DFT results

Q: What does r²SCAN and r²SCAN+rVV10 give for monoclinic AsFO in Cc?
A: The highest longitudinal-optic (LO) polar mode frequency is 842 cm^-1.

Task: estimate the r²SCAN+rVV10 result for orthorhombic BaCaMgBi₂ intermetallic in Cmc2₁ (calculated at 600 K).
Answer: phonon frequency at 50% of cumulative κ_lat (grain size 100 nm) 40 cm^-1 and phonon frequency at 90% of cumulative κ_lat (grain size 100 nm) 84 cm^-1